DFT results

Calculations on half-Heusler MgPtSb with DFT (r2SCAN) yield an isotropic Poisson ratio (VRH) of 0.341, an aggregate compressional wave velocity V<sub>P</sub> of 4.150 km/s, a S-wave velocity of the polycrystalline material of 2.039 km/s and a θ<sub>D</sub> from the mean sound velocity of 248.2 K. Calculations on a film of platinum manganese (110) on YCuS<sub>2</sub> (100), coincidence cell 3 with r2SCAN+rVV10 yield a minimum interfacial distance of 2.27 Å and an interface dipole potential of 0.0438 eV. With DFT (r2SCAN), we obtain for FeCu<sub>5</sub>Al<sub>2</sub> (space group P4/mmm) a logarithmic volume derivative of the magnetic moment of 0.82 and a B of 148 GPa. With r2SCAN+rVV10, we obtain for a film of Ho<sub>2</sub>O<sub>2</sub>Se (01-11) on tin monoxide (001) a work of separation of 0.48 J/m2, a minimum interfacial distance of 3.26 Å and an interface dipole potential of 0.33 eV. With r2SCAN0, we obtain for Rb<sub>4</sub>Ge(P<sub>2</sub>Se<sub>6</sub>)<sub>2</sub> (space group Pca2<sub>1</sub>) a formation energy from the elements of -0.71 eV per atom. With hybrid DFT (HSE06), we obtain for Ca on Si's site in amorphous Si3N4 (mean over sites) (remark: this method missed its lab check in oxides; a learned potential made the glass; only 1 of 6 sites gave a value) a vertical charge transition level above the VBM, charge -2 to -1 of 0.82 eV and an E<sub>C</sub> − E<sub>t</sub>, vertical transition -2 → -1 of 3.66 eV. With DFT (r2SCAN), we obtain for MgCo<sub>6</sub>Ge<sub>6</sub> (space group Immm) a density of states at the Fermi level of 0.29 per eV per atom. With HSE06 + spin-orbit coupling, we obtain for electron transport in La<sub>3</sub>AuO<sub>6</sub> (space group P2/m) a maximum S²σ/τ at 300 K of 6.5 ×10¹⁰ W/(m K² s), a maximum S²σ/τ at 600 K of 16 ×10¹⁰ W/(m K² s) and a maximum S²σ/τ at 900 K of 25 ×10¹⁰ W/(m K² s). With DFT (r2SCAN), we obtain for the (100) face of ScPtP (space group Pnma) (top layer Sc, then Pt) a work function Φ of 2.53 eV. With r2SCAN+rVV10 with HSE06 band edges, we obtain for Y on the Th site (YTh) in TlCuThSe<sub>3</sub> (space group Cmcm) (growth conditions giving the lowest defect formation energy) a defect formation energy at mid-gap of -0.40 eV. With r2SCAN+U, we obtain for BiNi<sub>2</sub>InO<sub>6</sub> (space group R3) a total magnetic moment per atom of 0.00 Bohr magnetons per atom. With HSE06 + spin-orbit coupling, we obtain for ordered W<sub>0.25</sub>Mo<sub>0.75</sub>Te<sub>0.5</sub>Se<sub>1.5</sub> (space group P3m1) a Seebeck coefficient along a at zero doping and T = 600 K of -175 μV/K and a Seebeck coefficient along a at zero doping and T = 900 K of -161 μV/K. With r2SCAN + spin-orbit coupling, we obtain for LiTl<sub>3</sub>Te<sub>2</sub>Se<sub>6</sub> (space group C2/m) a valence-band spin-splitting energy of 0.00 meV, a valence-band spin-splitting constant of 0.00 eV Å, a conduction-electron spin splitting of 0.00 meV and a k-linear conduction-band spin-splitting coefficient of 0.00 eV Å. With r2SCAN+rVV10, we obtain for a film of chromium aluminum carbide (0001) on lutetium tantalate (010) (remark: this method failed a lab check: work of separation) a work of separation of 1.71 J/m2. Calculations on Ba<sub>2</sub>Ag(BO<sub>3</sub>)<sub>2</sub> (space group C2/m) (absolute temperature 600 K) with DFT (r2SCAN) yield a median MFP of heat-carrying phonons of 7.8 nm, a median speed of heat-carrying phonons of 2.2 km/s and a median phonon lifetime (heat-carrying modes) of 3.4 ps. With hybrid DFT (HSE06), we obtain for Be on the Al site complexed with Zr on the Al site (BeAl–ZrAl) in wurtzite aluminium nitride (space group P6<sub>3</sub>mc) a binding energy for p-type limit, E<sub>F</sub> = E<sub>v</sub> (positive = bound) of 0.20 eV, a binding energy for E<sub>F</sub> = E<sub>v</sub> + E<sub>g</sub>/2 (positive = bound) of 0.76 eV, a binding energy for n-type limit, E<sub>F</sub> = E<sub>c</sub> (positive = bound) of -0.02 eV and a binding energy for neutral pair from neutral constituents (positive = bound) of 4.34 eV. Calculations on Pd<sub>3</sub>CuZn<sub>2</sub> (space group P4/mmm) with DFT (r2SCAN) yield a resistivity–mean free path product along the worst axis of 13.9 ×10⁻¹⁶ Ω m². With DFT (r2SCAN), we obtain for HfTiO4 (space group P-421m) (+1% biaxial strain in the (001) plane) (remark: doubtful) an average electron effective mass of 3.31 m_0. With hybrid DFT (HSE06), we obtain for CaCuOI<sub>2</sub> (space group P-3m1) a calculated E<sub>g</sub>^dir of 1.83 eV. Calculations on the (100) face of W<sub>17</sub>O<sub>47</sub> (space group P2/m) (top layer O, then O, W and O) with DFT (r2SCAN) yield an outward displacement of the outermost O atoms relative to the slab centre of 0.06 Å. With DFT (PBEsol), we obtain for BeZn<sub>3</sub>Se<sub>2</sub>Te<sub>2</sub> (space group Pmm2) a hole conductivity effective mass (directional harmonic mean) of 0.237 m_0, a G<sub>H</sub> of 29.32 GPa, a Hill Young's modulus E<sub>H</sub> of 75.58 GPa, an isotropic Poisson ratio (VRH) of 0.289 and an aggregate compressional wave velocity V<sub>P</sub> of 4.260 km/s. Calculations on La2YScO (space group P4/mmm) with r2SCAN+rVV10 yield an absorption cross section per unit volume of a small sphere in water from 400 to 700 nm of 20 μm²/μm³ and an absorption cross section per unit volume of a small sphere in water from 700 to 1350 nm of 5.3 μm²/μm³. With DFT (r2SCAN), we obtain for calcite-type scandium orthoborate a (∂E<sub>g</sub>/∂T)_V at 300 K of -0.61 meV/K, an electron-phonon zero-point renormalization of the band gap (fixed lattice) of -649 meV and an electron-phonon renormalization of the band gap at 300 K (fixed lattice) of -732 meV. Calculations on I4/mmm SrGa4(112) on Pm-3m ScAl3(100) with r2SCAN+rVV10 yield a work of separation of 1.74 J/m2, a minimum interfacial distance of 2.59 Å and a Φ(film) − Φ(substrate) of -0.618 eV.